{"formula": "Sr3Ce2PuN6", "sg": "C2/m", "xc": "r²SCAN", "magnetisation [T]": 0.23}